Computed values

* magnesium yttrium hafnium oxide (MgY2HfO6) in R-3, no. 148: PBEsol minimum optical phonon frequency ω_min at the Γ point (imaginary modes negative) 123.8 1/cm, mean electronic dielectric constant ε∞ 4.217, average linear thermal expansion coefficient at 300 K 0.001 10⁻⁶/K, mean Gruneisen parameter ⟨γ⟩ (300 K) 0.000, isobaric heat capacity Cp at T = 300 K 196.1 J/(mol K), S_298.15 199.2 J/(mol K)
* scandium gold oxide (ScAuO2) in R-3m, no. 166: PBEsol minimum optical phonon frequency ω_min at the Γ point (imaginary modes negative) 111.1 1/cm, mean electronic dielectric constant ε∞ 7.619, α⊥c(300 K) 8.719 10⁻⁶/K, c-axis coefficient of thermal expansion (CTE) at 300 K -2.707 10⁻⁶/K, isobaric heat capacity Cp at T = 300 K 80.56 J/(mol K), S_298.15 99.04 J/(mol K)
* ordered Ge0.5Sn0.5 in Pmma, no. 51: r²SCAN minimum optical phonon frequency ω_min at the Γ point (imaginary modes negative) 55.53 1/cm, average linear thermal expansion coefficient at 300 K 6.857 10⁻⁶/K, mean Gruneisen parameter ⟨γ⟩ (300 K) 0.807, isobaric heat capacity Cp at T = 300 K 23.88 J/(mol K), S_298.15 37.52 J/(mol K)
* tantalum zirconium boride (TaZrB4) in P6/mmm, no. 191: PBEsol minimum optical phonon frequency ω_min at the Γ point (imaginary modes negative) 176.1 1/cm, average linear thermal expansion coefficient at 300 K 5.041 10⁻⁶/K, α⊥c(300 K) 3.711 10⁻⁶/K, c-axis coefficient of thermal expansion (CTE) at 300 K 7.701 10⁻⁶/K, mean Gruneisen parameter ⟨γ⟩ (300 K) 1.511, isobaric heat capacity Cp at T = 300 K 98.16 J/(mol K)